First-principles data

In2MgO4 [Cmce] was studied in HSE06 hybrid DFT, where its unit cell volume (Z = 4) equals 345.6 Å³.
Within r²SCAN+rVV10, AlGeP [Imm2] is found to have a unit cell volume of 255.2 Å³ and a number of formula units Z of 4.